DFT results

NiAsS4 (No. 12)
functional: PBEsol+DMFT
γ_el: 12.810 mJ/(mol K²)

TaPd3 (100) (No. 59), thickness t = 4.5 Å
functional: PBEsol+DMFT
γ_el: 5.168 mJ/(mol K²)